compound & symmetry & system & theory & remark & result \\
\hline
Ta3Ru3Pd2 & Pmmm & -1.5% biaxial strain in the (100) plane & PBEsol & - & density of states within about 0.2 eV of the Fermi energy 0.719 states/eV per atom; energy relative to the unstrained structure 8.771 meV atom⁻¹; average in-plane stress (tensile positive) -6.189 GPa \\
Fe$_{2}$PdNi$_{6}$ & - & (001)-oriented film, film thickness ~7 Å, plane indexed on the ordered lattice, Co replacing the outermost Ni atoms & HSE06 & doubtful: the cells may be in different spin or electronic states, so their differences needn't come from the stated change & density of states within about 0.2 eV of the Fermi energy 0.258 states/eV per atom; spin polarization near E$_{F}$ -17.44 %; max. atomic spin moment m$_{s}$ 3.376 μB \\